Computed values

When orthorhombic Cs2HfP2 (Ibam) is calculated with r²SCAN+rVV10, the volume of the unit cell (Z = 4) is 732.0 Å³.
We ran WC on trigonal Fe3Al2Pb (P-3m1) and found that its volume of the unit cell (6 atoms) is 78.97 Å³.
When trigonal TaSiC2 (P3m1) is calculated with DFT (PBEsol), the volume of the unit cell (Z = 3) is 145.5 Å³.
We ran PET-MAD-S 1.6 (machine-learned potential) on PtPdBr8 (Imm2) and found that its volume of the unit cell is 549.8 Å³ and its number of atoms in the cell is 20.
When orthorhombic BaCa2S3 (Immm) is calculated with N12, the volume of the unit cell (12 atoms) is 306.7 Å³.
When hexagonal CoSiN2 (P6_3/mmc) is calculated with DFT-LDA, the volume of the unit cell (Z = 2) is 73.44 Å³ and the volume per atom is 9.181 Å³.
We ran DFT (r2SCAN) on hexagonal BP (P6_3/mmc) and found that its volume of the unit cell is 41.17 Å³, its number of atoms in the cell is 4 and its volume per atom is 10.29 Å³.
When orthorhombic InHfF5 (Imm2) is calculated with DFT (r2SCAN), the volume of the unit cell (14 atoms) is 298.2 Å³ and the volume per atom is 21.30 Å³.
We ran DFT (PBEsol) on cubic NiV2 (Fm-3m) and found that its volume of the unit cell is 167.4 Å³, its number of formula units Z is 4 and its volume per atom is 13.95 Å³.
When cubic perovskite LiBaF3 is calculated with SevenNet-0 (machine-learned potential), the volume of the unit cell is 66.95 Å³ and the number of atoms in the cell is 5.
We ran r²SCAN+rVV10 on monoclinic SbTe2 (C2/m) and found that its volume of the unit cell is 398.5 Å³, its number of atoms in the cell is 12 and its volume per atom is 33.21 Å³.
When monoclinic Ba2Pt4CuSb3 (C2) is calculated with DFT (r2SCAN), the volume of the unit cell (20 atoms) is 463.8 Å³.
We ran DFT (r2SCAN) on orthorhombic Sc2GaN3 (Pmmn) and found that its volume of the unit cell (12 atoms) is 129.7 Å³ and its volume per atom is 10.81 Å³.
When rhombohedral LiTaF6 (R-3) is calculated with DFT (r2SCAN), the volume of the unit cell (hexagonal axes, 24 atoms) is 319.7 Å³.
When hexagonal CaCuBi (P6_3mc) is calculated with DFT (r2SCAN), the volume of the unit cell (Z = 2) is 148.5 Å³ and the volume per atom is 24.75 Å³.
When orthorhombic C3Si (Pmma) is calculated with DFT-LDA, the volume of the unit cell is 62.17 Å³ and the number of atoms in the cell is 8.
We ran DFT (r2SCAN) on Au9InSn2 (P-1) and found that its volume of the unit cell is 236.4 Å³, its number of formula units Z is 1 and its volume per atom is 19.70 Å³.
When cubic UCo4In (F-43m) is calculated with DFT (r2SCAN) (remark: doubtful), the volume of the unit cell is 347.2 Å³, the number of formula units Z is 4 and the volume per atom is 14.47 Å³.
When Zr3FeAl3Sn2 (P-62m) is calculated with DFT (r2SCAN), the volume of the unit cell (9 atoms) is 171.5 Å³.
When monoclinic Nb2O5 (C2/m) is calculated with r²SCAN+D3(BJ), the volume of the unit cell is 234.0 Å³, the number of atoms in the cell is 14 and the volume per atom is 16.71 Å³.
We ran DFT (r2SCAN) on orthorhombic Ca4Zn3In (Fmmm) and found that its volume of the unit cell (32 atoms) is 818.0 Å³.
When tetragonal TlInTe2 (I4/mcm) is calculated with r²SCAN+rVV10, the volume of the unit cell is 524.6 Å³ and the number of atoms in the cell is 16.
When ZnGa2GeO6 (P-6m2) is calculated with DFT (PBEsol), the volume of the unit cell is 108.1 Å³ and the number of atoms in the cell is 10.
When trigonal Ta3Cr2Mo4 (P-3m1) is calculated with DFT (r2SCAN), the volume of the unit cell (Z = 1) is 139.0 Å³ and the volume per atom is 15.45 Å³.
When trigonal AlGaN2 (P3m1) is calculated with SevenNet-0 (machine-learned potential), the volume of the unit cell is 44.65 Å³ and the number of formula units Z is 1.
We ran r²SCAN+U on CaNiO3 (R-3) and found that its volume of the unit cell (hexagonal axes) is 335.1 Å³ and its number of atoms in the cell is 30.
When NbRe2 (P-3m1) is calculated with DFT (r2SCAN), the volume of the unit cell (3 atoms) is 47.04 Å³ and the volume per atom is 15.68 Å³.
We ran DFT (r2SCAN) on cubic HfRhPdSn (F-43m) and found that its volume of the unit cell is 275.7 Å³ and its number of atoms in the cell is 16.
When orthorhombic LaRhGa3 (Cmcm) is calculated with DFT (r2SCAN), the volume of the unit cell is 389.0 Å³ and the number of atoms in the cell is 20.
We ran DFT (PBEsol) on trigonal InGaAlP3 (P3m1) and found that its volume of the unit cell (6 atoms) is 131.3 Å³.
We ran MACE-MPA-0 (machine-learned potential) on BaCaIr2O8 (C2) and found that its volume of the unit cell is 386.1 Å³ and its number of formula units Z is 2.
We ran SevenNet-0 (machine-learned potential) on AgZn2InSe4 (I-42m) and found that its volume of the unit cell (Z = 2) is 420.5 Å³.